Formula; Space group; System; Theory; Remark; Result
NaPt3Be2; P4/mmm; -; r2SCAN meta-GGA; -; "shear modulus G 59 GPa; elastic modulus 156 GPa"
Ti5B2Te; I4/mcm; -; r2SCAN meta-GGA; -; paramagnetic Curie–Weiss temperature 30 K
MgMnSnO4; Imma; -; r2SCAN+U; -; "linear pressure coefficient of Eg 12.8 meV/GPa; theoretical ∂Eg/∂(ln V) -1.85 eV; theoretical hydrostatic deformation potential of the lowest direct gap (dE/d ln V) -1.94 eV; d ln μ/d ln V of the magnetic moment μ 0.03; bulk modulus (K) 144 GPa"
Al7BN8; P3m1; -; r2SCAN meta-GGA; -; "highest piezoelectric coupling k² for thickness-longitudinal vibration 6.6 %; piezoelectric charge coefficient d33 along the direction of its maximum 4.8 pC/N; maximum longitudinal piezoelectric stress coefficient 1.54 C/m2; largest thin-film transverse piezoelectric coefficient e31,f 0.95 C/m2; piezoelectric voltage coefficient g33 along the direction of its maximum 52.5 mV m/N; maximum energy harvesting figure of merit e31,f²/ε 10.3 GPa"
K2GeSeS2; P-1; -; r2SCAN with spin–orbit coupling; -; "valence-band spin splitting Δv 0.00 meV; linear spin-splitting coefficient for holes 0.00 eV Å; spin splitting ΔCB 0.00 meV; conduction band spin splitting parameter αc 0.00 eV Å"
film of trigonal ZrTe2(0001) on hexagonal K3As(10-10); -; -; r2SCAN+rVV10; -; "shortest interatomic distance across the interface 3.31 Å; interface dipole potential step ΔV 2.85 eV"
potassium manganese chloride; P4/mbm; (100) face, 6.9 Å thick film; BEEF-vdW; not the ground state; net magnetization 1.00 Bohr magnetons per atom
FePdTeO6; P42nm; -; HSE06 hybrid DFT; -; "high-frequency dielectric constant 6.51; refractive index 2.55; optical birefringence 0.157; normal-incidence reflectance below the band gap 0.191; high-frequency polarizability α∞ 15.5 Å³ per formula unit"
TaWMo4RuIr; Pmm2; -; PET-OMat-S (machine-learned potential); -; "G_Hill 98.88 GPa; VRH-averaged elastic modulus E 262.6 GPa; highest zone-center phonon frequency of the computed cell 258.3 cm⁻¹; excess enthalpy over a mechanical mixture of Pmmm W2Mo4RuIr and Pmmm Ta2Mo4RuIr -0.469 meV/atom; polycrystalline Poisson's ratio ν (Hill average) 0.328; isotropic aggregate VP 5.310 km/s"
Cs3InO3; P21/c; T = 300 K; r2SCAN+rVV10; -; "lattice thermal conductivity along the a axis 0.68 W/m-K; b-axis lattice thermal conductivity 0.71 W/m-K; lattice thermal conductivity κl in the c direction 0.80 W/m-K"
CuCdCl4·4H2O; P-1; -; r2SCAN+rVV10; -; "F_vib including zero-point energy at 50 K 164 meV/atom; F_vib including zero-point energy at 100 K 162 meV/atom; F_vib including zero-point energy at 200 K 151 meV/atom; F_vib including zero-point energy at 298 K 133 meV/atom; F_vib including zero-point energy at 600 K 50 meV/atom; F_vib including zero-point energy at 1000 K -104 meV/atom"
Na2AuF8; C2/m; -; r2SCAN meta-GGA; -; magnetic polarization J 0.076 T
Pb2Ge3; R-3m; -; r2SCAN meta-GGA; -; "volumetric mass density 7.233 g/cc; mean NN distance 2.652 Å; lattice parameter a 3.998 Å; c 62.91 Å; average Pb-site bond length (4 nearest neighbors) 3.136 Å"
Lu2Se3; C2/c; -; HSE12; -; volume 27.3 Å3/atom
Co2AgCu2In; P3m1; -; r2SCAN meta-GGA; doubtful: it includes the strain energy of another functional's geometry; E_f 0.30 eV/atom
SrNiPtGe2; I-4m2; -; r2SCAN meta-GGA; -; "absolute value of the nuclear quadrupole coupling constant of nickel 3.01 MHz; highest pure quadrupole resonance frequency of nickel 1.50 MHz; electric field gradient (EFG) Vzz at germanium nuclei 7.57 ×10²¹ V/m²; absolute value of the nuclear quadrupole coupling constant of germanium 35.9 MHz; highest pure quadrupole resonance frequency of germanium 5.98 MHz"
ZrTaNiSi3; Amm2; -; r2SCAN meta-GGA; -; volume 15.5 Å3/atom
La4NiPt3Si4; C2; -; MACE-MPA-0 (machine-learned potential); -; volume 22.1 Å3/atom
Hf4TaN4; I4/m; -; r2SCAN meta-GGA; -; net magnetization 0.00 Bohr magnetons per atom
film of orthorhombic CaMnO3(010) on cubic C(100); -; -; r2SCAN+rVV10; -; "ideal work of separation 2.78 J/m²; shortest interatomic distance across the interface 1.43 Å; interface dipole potential step ΔV 1.75 eV"
BaPd2Ag3; P6/mmm; -; r2SCAN meta-GGA; -; "C11 113 GPa; C12 59.3 GPa; C13 62.8 GPa; C33 154 GPa; C44 38.0 GPa"
Ag6GeO4(SO4); I41/amd; electrons; r2SCAN with spin–orbit coupling; The undoped crystal's own electrons and holes change the coefficient by 10 μV/K or more up to 10¹⁹ per cm³ at 300 K, up to 10²⁰ at 600 K and up to 10²⁰ at 900 K, and the second set's often at heavier doping and lower temperature too. Those values hang on the gap, and on giving electrons and holes the same relaxation time. r2SCAN can close a real gap. HSE06 gives these bands a gap of 0.78 eV; "maximum PF/τ at 300 K with a Seebeck coefficient of at least 100 μV/K in magnitude 2.8 ×10¹⁰ W/(m K² s); maximum PF/τ at 600 K with a Seebeck coefficient of at least 100 μV/K in magnitude 7.7 ×10¹⁰ W/(m K² s); maximum PF/τ at 900 K with a Seebeck coefficient of at least 100 μV/K in magnitude 15 ×10¹⁰ W/(m K² s)"
PtSeS; C2/m; -; r2SCAN+rVV10; -; "energy above the ground-state hull 15 meV/atom; atomization energy per atom 4.40 eV/atom; volumetric mass density 7.93 g/cc; formation energy E_f calculated with spin–orbit coupling (SOC) -0.427 eV/atom"
Sc6FeSb2; P-62m; -; Meep, on r2SCAN; -; "WGP extinction ratio at 365 nm 26.3 dB; transmission of the wire grid at 365 nm 65 %"